Within DFT (r2SCAN), Ba24Bi15NbO64 [R3m] is found to have a volume of the unit cell (hexagonal axes, Z = 3) of 5775 Å³.
Within DFT (PBE), W₃Ta₂ [Fmmm] is found to have a cell volume V (Z = 4) of 338.0 Å³.
ordered Y₂Si₀.₅Ge₀.₅Se [Cmmm] was studied in DFT (r2SCAN), where its cell volume V equals 393.5 Å³, its number of atoms in the cell equals 16 and its volume per atom equals 24.59 Å³.
Within DFT (PBE), LaCuZnP₂ [P2₁/m] is found to have a volume of the conventional unit cell (Z = 2) of 194.6 Å³ and a volume per atom of 19.46 Å³.